Simulation summary

| crystal | space group | functional | magnetic moment per atom [Bohr magnetons per atom] |
|---|---|---|---|
| monoclinic MoLi2O3 | C2/m, no. 12 | r2SCAN+U | 0.00 |
| tetragonal TaAg2NaS4 | I-42m, no. 121 | r2SCAN+rVV10 | 0.00 |